1. Ga2 H2 Sr1 (space group P-3m1, No. 164): DFT (PBEsol) conventional cell volume 75.22 Å³, number of formula units Z 1, volume per atom 15.04 Å³
2. Ge2 Pb1 Si1 (space group P-4m2, No. 115): MS2 conventional cell volume (4 atoms) 103.4 Å³, volume per atom 25.84 Å³